{"formula": "Na3TlF6", "sg": "R3", "case": "gap: HSE06, wavelength: 589, thickness: 500", "xc": "an independent-particle absorption spectrum (r2SCAN, shifted to HSE06's gap)", "remark": "on HSE06's gap", "linear absorption coefficient at a wavelength of 589 nm [per μm]": 0.00, "photovoltaic efficiency limit for an absorber thickness of 500 nm [%]": 0.0, "589 nm refractive index": 1.46, "birefringence at 589 nm": 0.007, "Abbe no.": 48.1}
{"formula": "NaCuHfSe₃ (sodium copper hafnium selenide)", "sg": "Cmcm, orthorhombic", "case": "gap: HSE06, wavelength: 589, thickness: 500", "xc": "r2SCAN with independent particles and HSE06's gap", "linear absorption coefficient at a wavelength of 589 nm [per μm]": 4.18, "photovoltaic efficiency limit for an absorber thickness of 500 nm [%]": 29.8, "independent-particle electronic dielectric constant": 8.46}
{"formula": "Rb₄Ba₅W₇O₂₈ (rubidium barium tungsten oxide)", "sg": "P2, monoclinic", "case": "gap: HSE06, wavelength: 589, thickness: 500", "xc": "r2SCAN with independent particles and HSE06's gap", "linear absorption coefficient at a wavelength of 589 nm [per μm]": 0.00}
{"formula": "Ba₃Ga₂Se₆ (barium gallium selenide)", "sg": "C2/c, monoclinic", "xc": "r2SCAN+rVV10 with independent particles and HSE06's gap", "linear absorption coefficient at a wavelength of 589 nm [per μm]": 0.00}